First-principles data

Task: estimate the r2SCANh result for Na2LiScO2(N3)2 (Cm).
Answer: conventional cell volume (Z = 2) 284.4 Å³ and volume per atom 11.85 Å³

Q: What does r²SCAN give for Al (Fm-3m)?
A: The conventional cell volume is 63.48 Å³ and the number of atoms in the cell is 4.

Task: estimate the MACE-MPA-0 (machine-learned potential) result for full-Heusler LiRh₂Si.
Answer: conventional cell volume (16 atoms) 195.7 Å³ and volume per atom 12.23 Å³

Q: What does GGA-PBEsol give for Al₂Ga₃Ti₃ (Pmmm)?
A: The conventional cell volume (Z = 1) is 122.6 Å³.